{"formula": "ScV3O9", "sg": "C2/c", "xc": "HSE06 hybrid DFT", "unit-cell volume (52 atoms) [Å³]": 867.4, "volume per atom [Å³]": 16.68}